Simulation summary

| Formula | Space group | Case | Functional | Result |
|---|---|---|---|---|
| V$_3$B$_2$ | P4/mbm, No. 127 | - | M06-SX | density of states within about 0.2 eV of the Fermi energy 0.174 states/eV per atom |
| La3CuGe3 | Imm2 | - | r²SCAN | density of states within about 0.2 eV of the Fermi energy 0.785 states/eV per atom |
| CaPtSn2Si | I4mm | - | HISS | density of states within about 0.2 eV of the Fermi energy 0.179 states/eV per atom |
| RuNi | P4/mmm, No. 123 | with the lattice vectors of NiPt | PBEsol | density of states within about 0.2 eV of the Fermi energy 1.449 states/eV per atom; mean magnitude of the group velocity on the Fermi surface 3.626 10⁵ m/s; max. atomic spin moment m$_s$ 0.000 μ_B |